formula, symmetry, system, method, result
TaMo2B2 (tantalum molybdenum boride), P4/mbm, -, DFT-r2SCAN, Ta 5d PDOS per atom integrated over occupied states 3.8; E_F-referenced center of mass of the occupied Ta 5d partial DOS -3.46 eV; Mo 4d PDOS per atom integrated over occupied states 5.2; E_F-referenced center of mass of the occupied Mo 4d partial DOS -3.64 eV; B 2p PDOS per atom integrated over occupied states 2.5; E_F-referenced center of mass of the occupied B 2p partial DOS -4.70 eV
film of fcc Ni(111) on cubic Ni3Ge(111), -, -, r2SCAN+rVV10, interfacial work of separation 4.48 J m⁻²; minimum interfacial distance 2.46 Å; Φ(film) − Φ(substrate) -0.158 eV
K5USe5 (potassium uranium selenide), C2/m, -, r2SCAN+rVV10, VB1–VB2 splitting in the spin channel of the VBM 0.00 eV
Pt-Cu-Au compound PtCu3Au4, C2/m, -, DFT-r2SCAN, density of states at the Fermi energy 0.30 per eV per atom
Cs4PoO4, P-1, -, r2SCAN+rVV10, Po-site V_zz -43.1 ×10²¹ V/m²; EFG asymmetry (Po) 0.07
SnY4SbS2, P2/m, "(010) biaxial strain, ε = -0.8%", DFT-PBEsol, average DOS within approximately ±0.2 eV of the Fermi level 0.413 states/eV per atom; strain energy 1.088 meV per atom; avg. in-plane stress (+ = tension) -0.949 GPa
Ba-Al compound Ba5Al6, P-6m2, -, DFT-r2SCAN, shear modulus G 17.7 GPa; E-modulus 44.0 GPa; lateral contraction ratio ν 0.24; calculated density 3.92 g/cm³; incompressibility K 28.6 GPa; universal anisotropic index 0.12
LiMn2Te3, P6322, -, DFT-r2SCAN, mean atomic volume 24.0 Å³ per atom